Simulation summary

r2SCAN meta-GGA predicts that tetragonal SrAgAuSn₂ (space group I-4m2, tetragonal) has a plasma frequency of 5.49 eV, an RMS Fermi velocity of 9.79 ×10⁵ m/s, a ρλ of 16.2 ×10⁻¹⁶ Ω m², a minimum unscreened plasma frequency of 4.95 eV, a largest intraband plasma frequency of 6.44 eV and an electrical resistivity times electron mean free path (ρ·λ) for transport along the best axis of 12.8 ×10⁻¹⁶ Ω m². r2SCAN meta-GGA predicts that orthorhombic Pd₈Sn₂S (space group Immm, orthorhombic) has a plasma frequency of 4.01 eV, an RMS Fermi velocity of 5.70 ×10⁵ m/s, a ρλ of 19.4 ×10⁻¹⁶ Ω m², a minimum unscreened plasma frequency of 2.21 eV, a largest intraband plasma frequency of 5.68 eV and an electrical resistivity times electron mean free path (ρ·λ) for transport along the best axis of 10.4 ×10⁻¹⁶ Ω m². r2SCAN meta-GGA predicts that Mg2PdBi (space group P4/mmm) has a plasma frequency of 7.29 eV, an RMS Fermi velocity of 11.1 ×10⁵ m/s, a ρλ of 11.1 ×10⁻¹⁶ Ω m², a minimum unscreened plasma frequency of 6.75 eV, a largest intraband plasma frequency of 7.55 eV and an electrical resistivity times electron mean free path (ρ·λ) for transport along the best axis of 10.7 ×10⁻¹⁶ Ω m². r2SCAN meta-GGA gives orthorhombic Ni₃Zn₅ (space group Cmmm, orthorhombic) a plasma frequency of 5.40 eV, an RMS Fermi velocity of 5.59 ×10⁵ m/s, a ρλ of 11.1 ×10⁻¹⁶ Ω m², a minimum unscreened plasma frequency of 4.65 eV, a largest intraband plasma frequency of 6.20 eV and an electrical resistivity times electron mean free path (ρ·λ) for transport along the best axis of 9.34 ×10⁻¹⁶ Ω m². r2SCAN meta-GGA predicts that monoclinic Cu₂AuGa₂ (space group C2/m, monoclinic) has a plasma frequency of 6.71 eV, an RMS Fermi velocity of 9.48 ×10⁵ m/s, a ρλ of 10.8 ×10⁻¹⁶ Ω m², a minimum unscreened plasma frequency of 5.90 eV, a largest intraband plasma frequency of 7.35 eV and an electrical resistivity times electron mean free path (ρ·λ) for transport along the best axis of 9.54 ×10⁻¹⁶ Ω m². r2SCAN meta-GGA predicts that tetragonal ZrNi₂B₂ (space group I4/mmm, tetragonal) has a plasma frequency of 4.81 eV, an RMS Fermi velocity of 4.05 ×10⁵ m/s, a ρλ of 9.96 ×10⁻¹⁶ Ω m², a minimum unscreened plasma frequency of 3.83 eV, a largest intraband plasma frequency of 6.33 eV and an electrical resistivity times electron mean free path (ρ·λ) for transport along the best axis of 6.54 ×10⁻¹⁶ Ω m². r2SCAN meta-GGA gives orthorhombic Eu₂Rh₅B₄ (space group Fmmm, orthorhombic) a plasma frequency of 2.52 eV, an RMS Fermi velocity of 2.81 ×10⁵ m/s, a ρλ of 26.8 ×10⁻¹⁶ Ω m², a minimum unscreened plasma frequency of 2.34 eV, a largest intraband plasma frequency of 2.75 eV and an electrical resistivity times electron mean free path (ρ·λ) for transport along the best axis of 24.7 ×10⁻¹⁶ Ω m². r2SCAN meta-GGA gives Zr2IrSi2 (space group Immm) a plasma frequency of 3.48 eV, an RMS Fermi velocity of 3.77 ×10⁵ m/s, a ρλ of 16.6 ×10⁻¹⁶ Ω m², a minimum unscreened plasma frequency of 2.73 eV, a largest intraband plasma frequency of 4.44 eV and an electrical resistivity times electron mean free path (ρ·λ) for transport along the best axis of 10.6 ×10⁻¹⁶ Ω m². r2SCAN meta-GGA gives TiTa2Ru5B2 (space group P4/mbm) a plasma frequency of 2.58 eV, an RMS Fermi velocity of 3.83 ×10⁵ m/s, a ρλ of 31.0 ×10⁻¹⁶ Ω m², a minimum unscreened plasma frequency of 1.52 eV, a largest intraband plasma frequency of 3.92 eV and an electrical resistivity times electron mean free path (ρ·λ) for transport along the best axis of 15.2 ×10⁻¹⁶ Ω m². r2SCAN meta-GGA predicts that cubic Ba₂ScIrO₆ (space group Fm-3m, cubic) has a plasma frequency of 1.93 eV, an RMS Fermi velocity of 2.55 ×10⁵ m/s, a ρλ of 36.3 ×10⁻¹⁶ Ω m² and a transport spin polarization Pt of -100 %. r2SCAN meta-GGA predicts that WNi3 (space group Pmmn) has a plasma frequency of 3.89 eV, an RMS Fermi velocity of 3.24 ×10⁵ m/s, a ρλ of 11.4 ×10⁻¹⁶ Ω m², a minimum unscreened plasma frequency of 2.72 eV, a largest intraband plasma frequency of 5.39 eV and an electrical resistivity times electron mean free path (ρ·λ) for transport along the best axis of 6.00 ×10⁻¹⁶ Ω m². r2SCAN meta-GGA predicts that hexagonal Mg₃RhAg₂In₃ (space group P-62m, hexagonal) has a plasma frequency of 5.11 eV, an RMS Fermi velocity of 8.27 ×10⁵ m/s, a ρλ of 17.4 ×10⁻¹⁶ Ω m², a minimum unscreened plasma frequency of 4.28 eV, a largest intraband plasma frequency of 5.48 eV and an electrical resistivity times electron mean free path (ρ·λ) for transport along the best axis of 15.7 ×10⁻¹⁶ Ω m². r2SCAN meta-GGA predicts that cubic Ca₃InO (space group Pm-3m, cubic) has a plasma frequency of 3.76 eV, an RMS Fermi velocity of 4.46 ×10⁵ m/s, a ρλ of 18.1 ×10⁻¹⁶ Ω m² and a transport spin polarization Pt of -23 %. r2SCAN+rVV10 predicts that monoclinic Y₆Bi₂TeSe₃ (space group C2/m, monoclinic) has a plasma frequency of 3.19 eV, an RMS Fermi velocity of 5.29 ×10⁵ m/s, a ρλ of 26.9 ×10⁻¹⁶ Ω m², a minimum unscreened plasma frequency of 2.73 eV, a largest intraband plasma frequency of 3.50 eV and an electrical resistivity times electron mean free path (ρ·λ) for transport along the best axis of 22.8 ×10⁻¹⁶ Ω m². r2SCAN meta-GGA gives CaFe2O4-type NaRu₂O₄ a plasma frequency of 1.37 eV, an RMS Fermi velocity of 1.68 ×10⁵ m/s, a ρλ of 47.6 ×10⁻¹⁶ Ω m², a minimum unscreened plasma frequency of 0.34 eV, a largest intraband plasma frequency of 2.31 eV and an electrical resistivity times electron mean free path (ρ·λ) for transport along the best axis of 16.8 ×10⁻¹⁶ Ω m². r2SCAN meta-GGA gives monoclinic Y₈Ni₂Pd (space group C2/m, monoclinic) a plasma frequency of 2.28 eV, an RMS Fermi velocity of 2.24 ×10⁵ m/s, a ρλ of 22.8 ×10⁻¹⁶ Ω m², a minimum unscreened plasma frequency of 1.86 eV, a largest intraband plasma frequency of 2.86 eV and an electrical resistivity times electron mean free path (ρ·λ) for transport along the best axis of 14.9 ×10⁻¹⁶ Ω m². r2SCAN meta-GGA predicts that orthorhombic Mg₅Ir₆Si (space group Immm, orthorhombic) has a plasma frequency of 6.03 eV, an RMS Fermi velocity of 7.26 ×10⁵ m/s, a ρλ of 10.9 ×10⁻¹⁶ Ω m², a minimum unscreened plasma frequency of 5.84 eV, a largest intraband plasma frequency of 6.17 eV and an electrical resistivity times electron mean free path (ρ·λ) for transport along the best axis of 10.4 ×10⁻¹⁶ Ω m². r2SCAN meta-GGA gives hexagonal Sc₅Sn₃ (space group P6₃/mcm, hexagonal) a plasma frequency of 1.65 eV, an RMS Fermi velocity of 1.94 ×10⁵ m/s, a ρλ of 37.0 ×10⁻¹⁶ Ω m², a minimum unscreened plasma frequency of 1.64 eV, a largest intraband plasma frequency of 1.66 eV and an electrical resistivity times electron mean free path (ρ·λ) for transport along the best axis of 32.6 ×10⁻¹⁶ Ω m². r2SCAN meta-GGA gives tetragonal La₂YCu (space group P4mm, tetragonal) a plasma frequency of 3.11 eV, an RMS Fermi velocity of 3.39 ×10⁵ m/s, a ρλ of 18.5 ×10⁻¹⁶ Ω m², a minimum unscreened plasma frequency of 1.33 eV, a largest intraband plasma frequency of 3.69 eV and an electrical resistivity times electron mean free path (ρ·λ) for transport along the best axis of 13.3 ×10⁻¹⁶ Ω m². r2SCAN meta-GGA predicts that monoclinic TaV₂Mo₈ (space group C2/m, monoclinic) has a plasma frequency of 6.43 eV, an RMS Fermi velocity of 7.07 ×10⁵ m/s, a ρλ of 8.90 ×10⁻¹⁶ Ω m², a minimum unscreened plasma frequency of 6.03 eV, a largest intraband plasma frequency of 6.65 eV and an electrical resistivity times electron mean free path (ρ·λ) for transport along the best axis of 8.43 ×10⁻¹⁶ Ω m². r2SCAN meta-GGA gives orthorhombic SrMgPtZn₂ (space group Imm2, orthorhombic) a plasma frequency of 5.03 eV, an RMS Fermi velocity of 7.07 ×10⁵ m/s, a ρλ of 15.0 ×10⁻¹⁶ Ω m², a minimum unscreened plasma frequency of 4.55 eV, a largest intraband plasma frequency of 5.39 eV and an electrical resistivity times electron mean free path (ρ·λ) for transport along the best axis of 12.6 ×10⁻¹⁶ Ω m². r2SCAN meta-GGA gives monoclinic Sr₂CuP₂ (space group C2/m, monoclinic) a plasma frequency of 0.28 eV, an RMS Fermi velocity of 1.93 ×10⁵ m/s, a minimum unscreened plasma frequency of 0.19 eV, a largest intraband plasma frequency of 0.38 eV and an electrical resistivity times electron mean free path (ρ·λ) for transport along the best axis of 900 ×10⁻¹⁶ Ω m². r2SCAN meta-GGA predicts that Fe6NiPt (space group Cmmm) has a plasma frequency of 5.85 eV, an RMS Fermi velocity of 5.58 ×10⁵ m/s, a ρλ of 10.9 ×10⁻¹⁶ Ω m², a minimum unscreened plasma frequency of 5.60 eV, a largest intraband plasma frequency of 6.29 eV and an electrical resistivity times electron mean free path (ρ·λ) for transport along the best axis of 8.60 ×10⁻¹⁶ Ω m². r2SCAN meta-GGA gives cubic Ca₁₂Pd₆Sn (space group Im-3, cubic) a plasma frequency of 2.16 eV, an RMS Fermi velocity of 3.92 ×10⁵ m/s, a ρλ of 44.9 ×10⁻¹⁶ Ω m² and a transport spin polarization Pt of -14 %. r2SCAN meta-GGA predicts that NdRhIn5 (space group P4/mmm) has a plasma frequency of 4.90 eV, an RMS Fermi velocity of 8.96 ×10⁵ m/s, a ρλ of 19.1 ×10⁻¹⁶ Ω m², a minimum unscreened plasma frequency of 4.10 eV, a largest intraband plasma frequency of 5.25 eV and an electrical resistivity times electron mean free path (ρ·λ) for transport along the best axis of 16.8 ×10⁻¹⁶ Ω m². r2SCAN meta-GGA gives tetragonal Ti₂NiIr₂AgAl₂ (space group P-4m2, tetragonal) a plasma frequency of 2.42 eV, an RMS Fermi velocity of 2.54 ×10⁵ m/s, a ρλ of 23.5 ×10⁻¹⁶ Ω m², a minimum unscreened plasma frequency of 2.36 eV, a largest intraband plasma frequency of 2.45 eV and an electrical resistivity times electron mean free path (ρ·λ) for transport along the best axis of 23.2 ×10⁻¹⁶ Ω m². r2SCAN+rVV10 predicts that rhombohedral MnPdTe₆ (space group R-3, rhombohedral) has a plasma frequency of 4.07 eV, an RMS Fermi velocity of 5.88 ×10⁵ m/s, a ρλ of 18.7 ×10⁻¹⁶ Ω m², a minimum unscreened plasma frequency of 3.69 eV, a largest intraband plasma frequency of 4.74 eV and an electrical resistivity times electron mean free path (ρ·λ) for transport along the best axis of 14.8 ×10⁻¹⁶ Ω m². r2SCAN meta-GGA gives trigonal Y₂Pt₁₂Si₇ (space group P-3, trigonal) a plasma frequency of 2.35 eV, an RMS Fermi velocity of 3.91 ×10⁵ m/s, a ρλ of 36.5 ×10⁻¹⁶ Ω m², a minimum unscreened plasma frequency of 1.90 eV, a largest intraband plasma frequency of 3.06 eV and an electrical resistivity times electron mean free path (ρ·λ) for transport along the best axis of 22.3 ×10⁻¹⁶ Ω m². r2SCAN meta-GGA gives monoclinic Fe₂VSe₄ (space group C2/m, monoclinic) a plasma frequency of 0.73 eV, an RMS Fermi velocity of 1.36 ×10⁵ m/s, a ρλ of 143 ×10⁻¹⁶ Ω m², a minimum unscreened plasma frequency of 0.35 eV, a largest intraband plasma frequency of 0.98 eV and an electrical resistivity times electron mean free path (ρ·λ) for transport along the best axis of 96.4 ×10⁻¹⁶ Ω m². r2SCAN+rVV10 gives orthorhombic Ca₃GaP (space group Pnma, orthorhombic) a plasma frequency of 2.70 eV, an RMS Fermi velocity of 5.01 ×10⁵ m/s, a ρλ of 36.3 ×10⁻¹⁶ Ω m², a minimum unscreened plasma frequency of 0.58 eV, a largest intraband plasma frequency of 3.77 eV and an electrical resistivity times electron mean free path (ρ·λ) for transport along the best axis of 22.2 ×10⁻¹⁶ Ω m². r2SCAN meta-GGA gives orthorhombic Ba₂NiIrIn₄ (space group Amm2, orthorhombic) a plasma frequency of 3.47 eV, an RMS Fermi velocity of 4.86 ×10⁵ m/s, a ρλ of 20.8 ×10⁻¹⁶ Ω m², a minimum unscreened plasma frequency of 3.09 eV, a largest intraband plasma frequency of 3.85 eV and an electrical resistivity times electron mean free path (ρ·λ) for transport along the best axis of 17.4 ×10⁻¹⁶ Ω m². r2SCAN meta-GGA predicts that W2PdPt8 (space group C2/m) has a plasma frequency of 3.59 eV, an RMS Fermi velocity of 3.02 ×10⁵ m/s, a ρλ of 12.7 ×10⁻¹⁶ Ω m², a minimum unscreened plasma frequency of 2.77 eV, a largest intraband plasma frequency of 4.06 eV and an electrical resistivity times electron mean free path (ρ·λ) for transport along the best axis of 10.1 ×10⁻¹⁶ Ω m².